Calculated properties

## TmNi4Cd (100) surface [F-43m], terminated by a half-occupied layer of Tm, with 2 Ni beneath
r²SCAN results
vacuum work function: 3.35 eV

## PaPt5 (110) surface [F-43m], PaPt3-terminated, with 2 Pt beneath
r²SCAN results
vacuum work function: 4.19 eV

## cubic BaOsO3 (100) surface, OsO2-terminated, with BaO beneath
r²SCAN results
vacuum work function: 5.97 eV

## C15 HfNi2 (210) surface [Fd-3m], spin polarisation off
r²SCAN results
vacuum work function: 4.00 eV

## La3Mg2Au3Sn (010) surface [Amm2], Au-terminated, with La beneath
r²SCAN results
vacuum work function: 3.32 eV

## Mg4GaSn, slab cut parallel to the (101) plane, roughly 11 Å in thickness, a {111} face of the cubic parent, outermost magnesium substituted with lithium
MS1 results
vacuum work function: 3.54 eV

## Ag3In2Sn2 (001) surface [C2/m], 9.6-Å-thick slab
rev-vdW-DF2 results
vacuum work function: 4.36 eV

## Sc5Se7 [C2/m], (001) surface, ending in Se over Sc
r²SCAN results
vacuum work function: 4.46 eV

## Cr3S4-type tricobalt tetraselenide (30-1) surface
r²SCAN results
vacuum work function: 4.84 eV

## TiTaWAl [P4mm], (110) surface, 4.6 Å film
r²SCAN+SOC results
vacuum work function: 4.90 eV

## Cu2ZnO4 (100) surface [Fd-3m], terminated by a half-occupied layer of Zn, with 2 O beneath
r²SCAN results
vacuum work function: 5.85 eV

## W2N3 [P63/mmc], sheet, 1 layer
optB88-vdW results
vacuum work function: 7.22 eV

## Ru2Co5 (10-11) surface [R-3m], 11.0-Å-thick slab
AM05 results
vacuum work function: 4.30 eV

## Rh2Co3 (10-11) surface [R-3m], 4.5-Å-thick slab
PBEsol+SOC results
vacuum work function: 4.81 eV

## Sc2ZrO (0001) surface [P6_3/mmc], terminated by a half-occupied layer of O, with Sc beneath
r²SCAN results
vacuum work function: 3.89 eV

## Fe4Co3 (001) surface [I4/mmm], 9.8-Å-thick slab
r²SCAN results
vacuum work function: 3.81 eV

## Ni6Si2B [P-62m], (11-20) surface, ending in 2 Ni over Si2B
r²SCAN results
vacuum work function: 4.80 eV

## Hf4N5 [I4/m], (001) surface
LDA results
vacuum work function: 3.31 eV

## Sc5Sb4Te [I4/m], (100) surface, ending in ScSb over ScSb and ScTe
r²SCAN+rVV10 results
vacuum work function: 4.01 eV

## La3InTe2 (010) surface [Cmcm]
r²SCAN+rVV10 results
vacuum work function: 2.55 eV

## Sc4TiN4 (100) surface [I4/m], 10.4-Å-thick slab
HISS results
vacuum work function: 1.93 eV

## Y5Rh2In4 (110) surface [Pbam], terminated by a half-occupied layer of In, with In beneath
r²SCAN results
vacuum work function: 3.81 eV

## C15b Laves phase MgCu4Sn (100) surface, Mg-terminated, with 2 Cu beneath
r²SCAN results
vacuum work function: 3.47 eV

## RhPS [Pca21], (001) surface, ending in P over Rh
r²SCAN results
vacuum work function: 5.32 eV